r2SCAN+rVV10 gives As1 Ca4 Cl1 Te2 (#10) a 4s orbital population per As atom (occupied states) of 1.8, a normalized first moment of the occupied As 4s projected density of states about the VBM of -9.22 eV, a 4p orbital population per As atom (occupied states) of 5.0, a normalized first moment of the occupied As 4p projected density of states about the VBM of -1.00 eV, a 5s orbital population per Te atom (occupied states) of 1.8 and a normalized first moment of the occupied Te 5s projected density of states about the VBM of -10.70 eV.

DFT (r2SCAN) predicts that Li23 Sr6 (#225) has an EFG V_zz (Sr) of 1.02 ×10²¹ V/m², an asymmetry parameter η of the Sr EFG tensor of 0.00, a Sr quadrupolar coupling magnitude of 7.49 MHz and a position of the highest-frequency peak in the strontium NQR spectrum of 1.25 MHz.

DFT (r2SCAN) gives PtSi64 (R-3m) a mean atoms-in-molecules (AIM) basin volume for Pt of 22.8 Å³ and a mean atoms-in-molecules (AIM) basin volume for Si of 20.0 Å³.

DFT (r2SCAN) predicts that Bi2 O6 Ru1 (#12) has a modulus of rigidity (G) of 52.8 GPa, a Young's modulus (Y) of 137 GPa, a Poisson ratio of 0.30, a ρ of 8.58 g/cc, a bulk modulus −V(∂P/∂V) of 107 GPa and a universal anisotropic index of 0.90.

hybrid DFT (HSE06) gives the point defect S(As) in As4 Ba3 Si2 (#15) (8f lattice site located at 0.24, 0.43, 0.25) a trap level E_t − E_v (1+/0) of 1.31 eV and a trap depth E_c − E_t (1+/0) of 0.02 eV.

DFT (r2SCAN) predicts that Rb3I2Cl (Cmcm) has a V/N of 45.6 Å³/atom.

DFT (LDA) gives the (110) surface of BeZnS2 (I-42d) (3.6 Å film) (remark: doubtful: it includes the strain energy of another functional's geometry) a surface formation energy of 0.74 J m⁻².

DFT-PBEsol predicts that Ag2POF5 (Imm2) has a V/N of 16.1 Å³/atom.

r2SCAN+U+rVV10 predicts that the (10-10) facet of caesium nickel chloride (#194) (terminated by Cs over Cl) has a displacement of surface cesium atoms away from the middle of the slab of -0.18 angstrom.

HSE06 with spin–orbit coupling predicts that free carriers (electrons) in monoclinic germanium monophosphide (#12) has a S at carrier concentration 1e+18 cm⁻³ and T = 900 K of -684 uV/K, a S at carrier concentration 1e+19 cm⁻³ and T = 900 K of -512 uV/K, a S at carrier concentration 1e+20 cm⁻³ and T = 900 K of -320 uV/K and a S at carrier concentration 1e+21 cm⁻³ and T = 900 K of -154 uV/K.

r2SCAN+rVV10 shifted to the HSE06 gap predicts that Pm2 Pr1 Te6 Tl3 (#12) has a static refractive index n(0) of 3.00, an ε_∞ of 8.98, a n(589 nm) of 3.54, a long-wavelength birefringence of 0.018, an optical birefringence at 589 nm of 0.013 and an E_onset (direct absorption, α = 1/μm) of 2.21 eV.

SevenNet-0 (machine-learned potential) predicts that Ru2 Si1 (#194) has a heat of formation of -0.34 eV per atom.

r2SCAN+rVV10 gives Ga1 Nd1 Te2 (#166) (remark: 4f levels left out) a theoretical electronic band gap of 0.00 eV.

r2SCAN with spin–orbit coupling predicts that ordered Mg₀.₅Cd₀.₅Te (#156) (remark: The undoped crystal's own electrons and holes change the coefficient by 10 μV/K or more up to 10¹⁸ per cm³ at 900 K, and the second set's often at heavier doping and lower temperature too. Those values hang on the gap, and on giving electrons and holes the same relaxation time. r2SCAN usually makes a gap too narrow. HSE06 gives these bands a gap of 1.52 eV) has an intrinsic a-axis thermopower at 600 K of -776 uV/K, an intrinsic a-axis thermopower at 900 K of -533 uV/K, an intrinsic Seebeck coefficient along the c axis at 600 K of -223 uV/K and an intrinsic Seebeck coefficient along the c axis at 900 K of -152 uV/K.

DFT (r2SCAN) predicts that Cr4O2SeS (Pm) has a magnetization M of 0.00 μB/atom.

DFT (r2SCAN) gives CaTi2IrO8 (Cmmm) a stiffness matrix element C44 of 2.1 GPa, a stiffness matrix element C55 of 126 GPa and a stiffness matrix element C66 of 17.4 GPa.

r2SCAN+rVV10 predicts that Si₀.₇₅Li₀.₂₅O₁.₆₃ glass (remark: a learned potential made the glass) has a mass density of 2.272 g/cc, a Young's modulus (Y) of 63.6 GPa, a mean number of nearest neighbours around a cation of 3.90, a mean bond distance of 1.709 angstrom and a formation energy per atom of -2.88 eV per atom.

DFT-PBEsol gives V (Im-3m) (+1% biaxial strain in the (111) plane) a DOS near E_F (about ±0.2 eV) of 1.730 states/eV per atom, a Fermi-surface average of v_F of 4.072 10⁵ m/s, an energy relative to the unstrained structure of -0.415 meV per atom and an average in-plane stress (tensile positive) of 0.140 GPa.

HSE06 with spin–orbit coupling gives free carriers (electrons) in calcium pyroniobate (#4) a maximum PF/τ at 300 K with a Seebeck coefficient of at least 100 μV/K in magnitude of 4.5 ×10¹⁰ W/(m K² s).

PET-MAD-S 1.6 (machine-learned potential) gives Ba2Ag2SeTeF2 (P4mm) (-1.5% biaxial strain in the (100) plane) a V/N of 23.4 Å³/atom.

r2SCAN+rVV10 gives C₂₂H₄₂ (#2) an electron effective mass m_e* at 9° to [1−10] of 1.2 m_0, an electron effective mass m_e* at 18° to [10−1] of 3.0 m_0 and an electron effective mass m_e* at 26° to [111] of 11 m_0.

r2SCAN with spin–orbit coupling predicts that CuIn2PSe2 (I-4m2) (remark: The undoped crystal's own electrons and holes change the coefficient by 10 μV/K or more up to 10¹⁸ per cm³ at 300 K, up to 10¹⁹ at 600 K and up to 10²⁰ at 900 K, and the second set's often at heavier doping and lower temperature too. Those values, of which some even have their sign reversed, hang on the gap, and on giving electrons and holes the same relaxation time. r2SCAN usually makes a gap too narrow) has an undoped conductivity σ divided by scattering time τ at 600 K of 0.85 ×10¹⁸ per Ω m s and an undoped conductivity σ divided by scattering time τ at 900 K of 2.1 ×10¹⁸ per Ω m s.

DFT (r2SCAN) gives Ba2SrC4N2 (P21/c) (temperature: 300) a LTC in the direction of easiest heat flow at 300 K from the phonon Boltzmann equation at the r2SCAN level of 1.38 W m⁻¹ K⁻¹, an average lattice thermal conductivity κ_L at 300 K without isotope scattering (Boltzmann transport equation, r2SCAN) of 1.29 W m⁻¹ K⁻¹, a fractional four-phonon contribution to the inverse lifetime of heat-carrying phonons at 300 K from Boltzmann transport theory at the r2SCAN level of 23.0 %, a phonon mean free path at 50% cumulative lattice thermal conductivity at 300 K (BTE, r2SCAN) of 12.3 nm, an a-axis lattice thermal conductivity at 300 K (r2SCAN, phonon BTE) of 1.22 W m⁻¹ K⁻¹ and a phonon thermal conductivity along b at 300 K from r²SCAN Boltzmann transport calculations of 1.26 W m⁻¹ K⁻¹.

DFT (r2SCAN) gives Al2 In1 Y6 (#71) a D(E_F) of 0.58 per eV per atom.